* Ge$_{5}$Te$_{4}$Se [I4/mmm]: r2SCAN+rVV10 calculated band gap 0.08 eV
* CsDy(SO$_{4}$)$_{2}$ [P-3]: r2SCAN distance to the next conduction band 0.12 eV, hole mass 11 m_e, hole density of states mass 19 m_e, effective density of valence states at 300 K 2.1e+21 per cm³